Computed values

formula  space group  theory  result
Zn₅Ni₂Ca  Immm, no. 71  r²SCAN  EFG tensor eigenvalue Vzz for Ca 3.14 ×10²¹ V/m²; EFG asymmetry (Ca) 0.27; absolute value of the nuclear quadrupole coupling constant of calcium 3.09 MHz; frequency of the uppermost Ca NQR line 0.658 MHz
Rb5AuOBr2  Cmcm  r²SCAN+rVV10  EFG tensor eigenvalue Vzz for O -0.75 ×10²¹ V/m²; EFG asymmetry (O) 0.69; absolute value of the nuclear quadrupole coupling constant of oxygen 0.466 MHz; frequency of the uppermost O NQR line 0.130 MHz; EFG tensor eigenvalue Vzz for Br -2.77 ×10²¹ V/m²; EFG asymmetry (Br) 0.89
Zn₄Pt₂Y  P4₂/mnm, no. 136  r²SCAN  EFG tensor eigenvalue Vzz for Y -4.16 ×10²¹ V/m²; EFG asymmetry (Y) 0.26; EFG tensor eigenvalue Vzz for Zn 6.27 ×10²¹ V/m²; EFG asymmetry (Zn) 0.29; absolute value of the nuclear quadrupole coupling constant of zinc 18.5 MHz; frequency of the uppermost Zn NQR line 5.46 MHz
CuSr₂H₆  I4/mmm, no. 139  r²SCAN  EFG tensor eigenvalue Vzz for Sr -0.13 ×10²¹ V/m²; EFG asymmetry (Sr) 0.00; absolute value of the nuclear quadrupole coupling constant of strontium 0.927 MHz; frequency of the uppermost Sr NQR line 0.154 MHz; EFG tensor eigenvalue Vzz for Cu -4.04 ×10²¹ V/m²; EFG asymmetry (Cu) 0.00
AlGaSb₂  R3m, no. 160  r²SCAN+rVV10  EFG tensor eigenvalue Vzz for Ga 0.00 ×10²¹ V/m²; EFG tensor eigenvalue Vzz for Al 0.034 ×10²¹ V/m²; EFG asymmetry (Al) 0.00; absolute value of the nuclear quadrupole coupling constant of aluminum 0.120 MHz; frequency of the uppermost Al NQR line 0.036 MHz
BaYAgF6  P-31c  r²SCAN  EFG tensor eigenvalue Vzz for Y 1.61 ×10²¹ V/m²; EFG asymmetry (Y) 0.00; EFG tensor eigenvalue Vzz for F -2.24 ×10²¹ V/m²; EFG asymmetry (F) 0.76
Ag4Ga  Fdd2  r²SCAN  EFG tensor eigenvalue Vzz for Ga 3.06 ×10²¹ V/m²; EFG asymmetry (Ga) 0.38; absolute value of the nuclear quadrupole coupling constant of gallium 12.7 MHz; frequency of the uppermost Ga NQR line 6.48 MHz
Ga₂AgIr₂  P4/mbm, no. 127  r²SCAN  EFG tensor eigenvalue Vzz for Ag 7.50 ×10²¹ V/m²; EFG asymmetry (Ag) 0.00; EFG tensor eigenvalue Vzz for Ga -6.76 ×10²¹ V/m²; EFG asymmetry (Ga) 0.63; absolute value of the nuclear quadrupole coupling constant of gallium 28.0 MHz; frequency of the uppermost Ga NQR line 14.9 MHz
La5P4F  I4  r²SCAN+rVV10  EFG tensor eigenvalue Vzz for P -0.72 ×10²¹ V/m²; EFG asymmetry (P) 0.84; EFG tensor eigenvalue Vzz for F 0.20 ×10²¹ V/m²; EFG asymmetry (F) 0.00
Cr₅Se₆  P3̄1c, no. 163  r²SCAN  EFG tensor eigenvalue Vzz for Se -6.99 ×10²¹ V/m²; EFG asymmetry (Se) 0.33
Ga₅Ag₂Mg  Pbam, no. 55  r²SCAN  EFG tensor eigenvalue Vzz for Mg -1.50 ×10²¹ V/m²; EFG asymmetry (Mg) 0.41; absolute value of the nuclear quadrupole coupling constant of magnesium 7.24 MHz; frequency of the uppermost Mg NQR line 2.10 MHz; EFG tensor eigenvalue Vzz for Ag -4.75 ×10²¹ V/m²; EFG asymmetry (Ag) 0.28
VMn₂SbO₆  P2₁/c, no. 14  r²SCAN+U  EFG tensor eigenvalue Vzz for Mn -4.19 ×10²¹ V/m²; EFG asymmetry (Mn) 0.36; absolute value of the nuclear quadrupole coupling constant of manganese 33.5 MHz; frequency of the uppermost Mn NQR line 9.80 MHz; EFG tensor eigenvalue Vzz for V -5.96 ×10²¹ V/m²; EFG asymmetry (V) 0.63
RhBaB  P4/nmm, no. 129  r²SCAN+rVV10  EFG tensor eigenvalue Vzz for Rh 10.1 ×10²¹ V/m²; EFG asymmetry (Rh) 0.00; EFG tensor eigenvalue Vzz for B 0.74 ×10²¹ V/m²; EFG asymmetry (B) 0.00; absolute value of the nuclear quadrupole coupling constant of boron 0.722 MHz
Rb2SrNiF6  Fm-3m  r²SCAN+U  EFG tensor eigenvalue Vzz for Rb 0.00 ×10²¹ V/m²; EFG tensor eigenvalue Vzz for Sr 0.00 ×10²¹ V/m²; EFG tensor eigenvalue Vzz for Ni 0.00 ×10²¹ V/m²; EFG tensor eigenvalue Vzz for F 4.79 ×10²¹ V/m²; EFG asymmetry (F) 0.00
Hf3NiPd3As4  Pm  r²SCAN  EFG tensor eigenvalue Vzz for Ni -2.25 ×10²¹ V/m²; EFG asymmetry (Ni) 0.46; absolute value of the nuclear quadrupole coupling constant of nickel 8.81 MHz; frequency of the uppermost Ni NQR line 4.56 MHz
Hf2Ta5Co6  R-3m  r²SCAN  EFG tensor eigenvalue Vzz for Hf -23.7 ×10²¹ V/m²; EFG asymmetry (Hf) 0.04; absolute value of the nuclear quadrupole coupling constant of hafnium 1931 MHz; frequency of the uppermost Hf NQR line 414 MHz; EFG tensor eigenvalue Vzz for Co 3.17 ×10²¹ V/m²; EFG asymmetry (Co) 0.57